First-principles data

We ran r²SCAN + SOC on As3 Ru2 Sb1 (space group No. 6) (remark: The undoped crystal's own electrons and holes change the coefficient by 10 μV/K or more up to 10¹⁹ per cm³ at 600 K and up to 10²⁰ at 900 K, and the second set's often at heavier doping and lower temperature too. Those values hang on the gap, and on giving electrons and holes the same relaxation time. r2SCAN usually makes a gap too narrow. HSE06 gives these bands a gap of 0.64 eV) and found that its undoped Seebeck coefficient (best conducting, 300 K) is 190 μV/K, its undoped Seebeck coefficient (best conducting, 600 K) is 98 μV/K, its undoped Seebeck coefficient (best conducting, 900 K) is 53 μV/K, its undoped Seebeck coefficient (second, 300 K) is 41 μV/K, its undoped Seebeck coefficient (second, 600 K) is -43 μV/K and its undoped Seebeck coefficient (second, 900 K) is -74 μV/K.
We ran r²SCAN + SOC on As4 Cd2 Ge1 (space group No. 62) (remark: The undoped crystal's own electrons and holes change the coefficient by 10 μV/K or more up to 10¹⁸ per cm³ at 600 K and up to 10¹⁹ at 900 K, and the second set's often at heavier doping and lower temperature too. Those values, of which some even have their sign reversed, hang on the gap, and on giving electrons and holes the same relaxation time. r2SCAN usually makes a gap too narrow. HSE06 gives these bands a gap of 0.66 eV) and found that its undoped Seebeck coefficient (c, 300 K) is -417 μV/K, its undoped Seebeck coefficient (c, 600 K) is -258 μV/K and its undoped Seebeck coefficient (c, 900 K) is -186 μV/K.